Calculated properties

monoclinic K2PbHgO4 (P2/m, No. 10) by r2SCAN → electron density of states mass 0.36 m_e, effective density of conduction states at 300 K 5.5e+18 per cm³, distance to the next conduction band 2.73 eV, hole mass 1.8 m_e, hole density of states mass 2.6 m_e, effective density of valence states at 300 K 1.1e+20 per cm³
tetragonal Zr2Pd2AlSb (I-42d, No. 122) by HSE06 + spin-orbit coupling → undoped carriers of each sign (600 K) 1e+17 per cm³, undoped carriers of each sign (900 K) 2.8e+18 per cm³